Compound & Symmetry & Method & Remark & Result \\
\hline
Mg$_{2}$BiVO$_{6}$ & Cmcm & PBE+U & - & cell volume (Z = 4) 554.4 Å³ \\
hcp Sc & P6$_{3}$/mmc & GGA-PBEsol & - & cell volume 47.28 Å³; number of atoms in the cell 2; volume per atom 23.64 Å³ \\
MgRhCuSn & F$\bar{4}$3m & r²SCAN+rVV10 & - & cell volume (16 atoms) 248.4 Å³ \\
inverse spinel NiFe$_{2}$O$_{4}$ & P4$_{1}$22 & r²SCAN+rVV10 & - & cell volume 283.9 Å³; number of formula units Z 4; volume per atom 10.14 Å³ \\
L12 TiPt3 & Pm-3m & HSE06 & - & cell volume (4 atoms) 59.74 Å³ \\
La$_{2}$IrAs & R$\bar{3}$m & r²SCAN+rVV10 & - & cell volume (hexagonal axes) 328.4 Å³; number of atoms in the cell 12 \\
V & Im$\bar{3}$m & LDA & - & cell volume 25.17 Å³; number of atoms in the cell 2; volume per atom 12.59 Å³ \\
WP$_{2}$ & Immm & r²SCAN & - & cell volume 180.0 Å³; number of formula units Z 4; volume per atom 15.00 Å³ \\
Li5CuO4 & C2/m & r²SCAN+D3(BJ) & - & cell volume (Z = 2) 182.9 Å³ \\
Ca$_{2}$SbPO$_{6}$ & Fm$\bar{3}$m & MACE-MPA-0 (machine-learned potential) & - & cell volume (40 atoms) 494.9 Å³ \\
Li$_{3}$Cr$_{2}$(AsO$_{4}$)$_{3}$ & Ia$\bar{3}$d & r²SCAN+U & - & cell volume (160 atoms) 1702 Å³; volume per atom 10.64 Å³ \\
infinite-layer SrCuO$_{2}$ & - & GGA-PBEsol & - & cell volume (4 atoms) 51.71 Å³ \\
Ca$_{2}$NF & P$\bar{3}$m1 & PBE+D3 & - & cell volume 63.56 Å³; number of formula units Z 1; volume per atom 15.89 Å³ \\
C$_{7}$H$_{5}$Sb & Pc & HSE06+D3 & - & cell volume (26 atoms) 362.1 Å³ \\
InGaAs2 & P3m1 & PET-OMat-S+D3(BJ) (machine-learned potential) & - & cell volume (4 atoms) 103.1 Å³ \\
Ti3C2 & C2/m & GGA-PBEsol & - & cell volume (Z = 4) 236.7 Å³ \\
delafossite CuFeO$_{2}$ & R$\bar{3}$m & HSE06 & - & cell volume (hexagonal axes) 137.3 Å³; number of atoms in the cell 12 \\
rutile IrO$_{2}$ & - & SevenNet-0 (machine-learned potential) & - & cell volume (Z = 2) 65.98 Å³ \\
W$_{2}$S$_{3}$ & P2$_{1}$/m & r²SCAN & - & cell volume 166.7 Å³; number of formula units Z 2 \\
TlGa2P3 & I-4m2 & LDA & - & cell volume 263.0 Å³; number of atoms in the cell 12; volume per atom 21.92 Å³ \\
Ba$_{2}$MnTcO$_{6}$ & P6$_{3}$mc & r²SCAN & - & cell volume (Z = 2) 266.6 Å³ \\
Na2NiCrF7 & Imma & r²SCAN+U & - & cell volume (44 atoms) 542.1 Å³ \\
Zr$_{2}$Zn$_{2}$Sn & Cm & r²SCAN & - & cell volume 2853 Å³; number of atoms in the cell 150 \\
Ba$_{5}$Sn$_{2}$ & Ibam & r²SCAN & - & cell volume 1242 Å³; number of formula units Z 4 \\
MoPd6Ga & P4/mmm & r²SCAN & - & cell volume 118.4 Å³; number of atoms in the cell 8 \\
KCu$_{5}$Si$_{3}$ & Cmcm & r²SCAN & - & cell volume 560.9 Å³; number of formula units Z 4 \\
Y6P5Bi & C2/m & GGA-PBEsol & - & cell volume (Z = 2) 558.3 Å³ \\
MgZn3STe3 & Pm & r²SCAN & - & cell volume 218.1 Å³; number of atoms in the cell 8 \\
KHfS$_{2}$ & R$\bar{3}$m & r²SCAN & doubtful: two programs disagree under PBEsol & cell volume (hexagonal axes) 262.6 Å³; number of formula units Z 3 \\
Ba$_{2}$SrWO$_{6}$ & C2/m & r²SCAN & - & cell volume (Z = 2) 316.8 Å³ \\
MgScIn6 & P4/mmm & r²SCAN & - & cell volume (8 atoms) 187.5 Å³ \\
Mn$_{2}$In$_{3}$ & P4/m & GGA-PBEsol & not the ground state & cell volume 179.3 Å³; number of formula units Z 2 \\